non-crystalline ZrO₂–SiO₂–HfO₂–TiO₂ (36 mol% ZrO₂, 35 mol% SiO₂, 23 mol% HfO₂, 6 mol% TiO₂) / r²SCAN+rVV10 (remark: a learned potential made the glass; this method failed its lab check; its conductivities tend to be low) / thermal conductivity at 300 K from Allen-Feldman theory: 0.758 W/m-K / thermal diffusivity α at 300 K: 0.342 mm²/s
amorphous Al93Si7 oxide / r²SCAN+rVV10 (remark: a learned potential made the glass; this method failed its lab check; its conductivities tend to be low) / thermal conductivity at 300 K from Allen-Feldman theory: 1.54 W/m-K / thermal diffusivity α at 300 K: 0.623 mm²/s
non-crystalline C₆₄H₃₆ (2.627 g/cc) / r²SCAN+rVV10 (remark: a learned potential made the glass; the glass is under strong stress; this method failed its lab check; its conductivities tend to be low) / thermal conductivity at 300 K from Allen-Feldman theory: 1.66 W/m-K / thermal diffusivity α at 300 K: 0.844 mm²/s
non-crystalline Ge₁₂Sb₁₉Te₂₈Se₄₁ (at.%) / r²SCAN+rVV10 (remark: a learned potential made the glass; this method failed its lab check; its conductivities tend to be low) / thermal conductivity at 300 K from Allen-Feldman theory: 0.132 W/m-K / thermal diffusivity α at 300 K: 0.108 mm²/s